Calculated properties

Calculations on Hf2Fe2Ir2ZnAl (#115) with r2SCAN yield an energy above hull of 146 meV/atom, a cohesive energy of 5.71 eV/atom, a states at Fermi level of 0.25 per eV per atom, an unenhanced Sommerfeld coefficient of 4.72 mJ/(mol K²), a density of 13 g/cm³ and a formation energy with spin-orbit coupling of -0.546 eV/atom. Calculations on V4ZnC2Sb (#187) with r2SCAN yield an energy above hull of 123 meV/atom, a cohesive energy of 5.08 eV/atom, a states at Fermi level of 0.47 per eV per atom, an unenhanced Sommerfeld coefficient of 8.88 mJ/(mol K²), a density of 6.74 g/cm³ and a formation energy with spin-orbit coupling of -0.338 eV/atom. With r2SCAN, we obtain for co-substituted Cu3Sn (Au on 6/30 Cu sites, Bi on 2/10 Sn sites) (remark: it fails the test of stability) a volume change on forming from the elements of -7.83 %, a heat of formation of 0.0168 eV/atom and an energy above competing phases of 0.081 eV/atom. With r2SCAN, we obtain for Ag3InGa2O6 (#12) a mean linear thermal expansion coefficient at 300 K of 7.113 10⁻⁶/K, a mean Grüneisen parameter at 300 K of 1.181, a heat capacity at constant pressure at 300 K of 242.5 J/(mol K) and an entropy at 298.15 K of 280.8 J/(mol K). Calculations on 69.5HfO2-22Al2O3-8.5ZrO2 glass (mol%) with r2SCAN+rVV10 (remark: a learned potential made the glass) yield a vibrational entropy at 300 K of 2.15 k_B per atom and a zero-point energy of 75.1 meV/atom. With PBEsol+DMFT, we obtain for Co2Pt4AuCu (#99) (-1.5% biaxial strain parallel to (110)) an electronic heat capacity coefficient γ of 106.88 mJ/(mol K²). Calculations on the MgPtPd4(010) surface (#65) (5.8 Å thick film) with PBEsol+DMFT yield an electronic heat capacity coefficient γ of 14.532 mJ/(mol K²). Calculations on InAl2P2N (Imm2) with PBEsol yield a lowest optical phonon at the zone centre (negative if imaginary) of 121.6 cm⁻¹, a mean linear thermal expansion coefficient at 300 K of 3.991 10⁻⁶/K, a mean Grüneisen parameter at 300 K of 0.652, a heat capacity at constant pressure at 300 K of 120.66 J/(mol K) and an entropy at 298.15 K of 129.96 J/(mol K). Calculations on Fe2VSe4 (#12) with r2SCAN yield an energy above hull of 79 meV/atom, a cohesive energy of 4.00 eV/atom, a states at Fermi level of 0.28 per eV per atom, an unenhanced Sommerfeld coefficient of 4.69 mJ/(mol K²) and a density of 5.53 g/cm³. Calculations on LiLa2Ir4Ge3 (#115) with r2SCAN yield an energy above hull of 0.0 meV/atom, a cohesive energy of 5.77 eV/atom, a states at Fermi level of 0.47 per eV per atom, an unenhanced Sommerfeld coefficient of 11.0 mJ/(mol K²), a density of 11.47 g/cm³ and a formation energy with spin-orbit coupling of -0.799 eV/atom. Calculations on ScAgZn2 (#225) with r2SCAN yield an energy above hull of 39 meV/atom, a cohesive energy of 2.74 eV/atom, a states at Fermi level of 0.35 per eV per atom, an unenhanced Sommerfeld coefficient of 3.36 mJ/(mol K²) and a density of 7.19 g/cm³. Calculations on VFe4Co3Be16 (#215) (double counting: fixed, bands: r2scan, kelvin: 600) with r2SCAN+DMFT at 600 K with a fixed double counting yield a magnetic ions' share of the states at the poorer edge of the gap by DMFT, taken as 0 if there is no gap or a wide band sets it of 0.00 % and an electronic heat capacity coefficient by DMFT of 72 mJ/(mol K²). With r2SCAN, we obtain for Ag3TeSe (#155) an energy above hull of 40 meV/atom, a cohesive energy of 2.75 eV/atom, a states at Fermi level of 0.18 per eV per atom, an unenhanced Sommerfeld coefficient of 2.15 mJ/(mol K²), a density of 7.46 g/cm³ and a formation energy with spin-orbit coupling of -0.069 eV/atom. With r2SCAN+rVV10, we obtain for La3ZrAs4 (Cmmm) an energy above hull of 53 meV/atom, a cohesive energy of 5.53 eV/atom, a states at Fermi level of 0.27 per eV per atom, an unenhanced Sommerfeld coefficient of 5.04 mJ/(mol K²) and a density of 6.30 g/cm³. With PBEsol, we obtain for TaNbN2 (#36) a lowest optical phonon at the zone centre (negative if imaginary) of 187.2 cm⁻¹, a mean linear thermal expansion coefficient at 300 K of 4.142 10⁻⁶/K, a mean Grüneisen parameter at 300 K of 1.523, a heat capacity at constant pressure at 300 K of 73.64 J/(mol K) and an entropy at 298.15 K of 61.92 J/(mol K). Calculations on the Ti2FeIr(110) surface (#225) (6.4 Å thick film) with PBEsol+DMFT yield an electronic heat capacity coefficient γ of 13.184 mJ/(mol K²).